DFT results

Crystal; Symmetry; Theory; Remark; Result
strontium aluminum niobate; I4/m; HSE06; doubtful; "unit cell volume 234.8 Å³; number of formula units Z 2"
Ca2CuFeO4; Imma; r²SCAN+rVV10; -; conventional cell volume (32 atoms) 440.0 Å³
B₅InN₅P; P3m1; r²SCAN+D3(BJ); -; unit-cell volume (Z = 1) 117.7 Å³
half-Heusler CuMgSb; -; PBEsol; -; "unit cell volume 234.5 Å³; number of formula units Z 4; volume per atom 19.54 Å³"
Se₄Tl₃V; I-43m; RPBE; -; "unit cell volume 537.5 Å³; number of formula units Z 2"
MgNi2O4; Imma; r²SCAN+U; -; "volume of the unit cell 278.0 Å³; number of formula units Z 4"
GaY₃; P4/mmm; rMS-RPBEl; -; "unit cell volume 115.1 Å³; number of formula units Z 1"
BrCl₂K₃; P-3m1; r²SCAN+rVV10; -; "volume of the unit cell (Z = 1) 190.7 Å³; volume per atom 31.79 Å³"
AlAs₆Ga₅; C222; GFN1-xTB (tight binding); -; volume of the unit cell (24 atoms) 567.5 Å³
AgBr₂Cu; P-4m2; PBE+D3(BJ); -; unit cell volume (Z = 1) 94.12 Å³
BBa₃O₆V; P-1; r²SCAN+U; -; "unit cell volume (Z = 2) 363.7 Å³; volume per atom 16.53 Å³"
Au₇GeSr₂; P-4m2; r2SCAN; -; "cell volume 224.4 Å³; number of formula units Z 1"
CdPd₃; Pm-3m; PET-OMat-S (machine-learned potential); -; "volume of the unit cell 65.52 Å³; number of atoms in the cell 4"
InO₆SbZr; P321; r²SCAN+rVV10; -; "conventional cell volume 333.7 Å³; number of atoms in the cell 27"
RuSn₃Sr; I4mm; r2SCAN; -; unit-cell volume (Z = 2) 258.9 Å³
Ge₆O₈Si; F-43m; r2SCAN; -; "unit cell volume 964.2 Å³; number of atoms in the cell 60"
Br₁₂CdF₄₈Rb₁₀; P422; r²SCAN+rVV10; -; unit cell volume (71 atoms) 1304 Å³
BiINb; P3m1; PBE+D3(BJ); -; unit cell volume (3 atoms) 80.04 Å³
silver; R-3m; PBEsol; -; "unit cell volume (hexagonal axes) 149.8 Å³; number of atoms in the cell 9"
AlN₄ScY₂; R-3m; PET-OMAD-S (machine-learned potential); -; "conventional cell volume (hexagonal axes) 287.2 Å³; number of formula units Z 3"
CsFe₂Se₃; Cmcm; PET-OMat-S (machine-learned potential); not the ground state; volume of the unit cell (Z = 4) 687.0 Å³
GaPd₉Sn₂; I4mm; MS2; -; "volume of the conventional unit cell 368.9 Å³; number of atoms in the cell 24"
TiC; P63mc; PET-OMat-S (machine-learned potential); -; "cell volume V 134.4 Å³; number of atoms in the cell 12"
Al₂MgN₄Si; Pmn2₁; HSE06; -; "unit cell volume 167.5 Å³; number of formula units Z 2; volume per atom 10.47 Å³"
Li₄N₂Sr; I4₁/amd; vdW-DF2; -; "unit cell volume (28 atoms) 401.6 Å³; volume per atom 14.34 Å³"
O₅SnW; I4mm; PBEsol; -; cell volume V (Z = 2) 265.7 Å³
B₁₅Cu₁₆InSe₃₂; I-4; r²SCANh; -; volume of the unit cell (Z = 2) 2214 Å³
YbPO4; I41/amd; MS2; -; "unit cell volume 278.2 Å³; number of formula units Z 4"
tribarium tungstate; Fm-3m; PET-MAD-S 1.6 (machine-learned potential); -; unit cell volume (Z = 4) 693.1 Å³
Co₃GeW₂; P6₃/mmc; r2SCAN; -; "unit-cell volume 147.7 Å³; number of formula units Z 2"
As₂Ba₂OZn₂; P-6m2; r2SCAN; -; "conventional cell volume 162.8 Å³; number of atoms in the cell 7; volume per atom 23.25 Å³"
cubic potassium hexachlorostannate; -; SevenNet-0 (machine-learned potential); -; unit-cell volume (Z = 4) 1082 Å³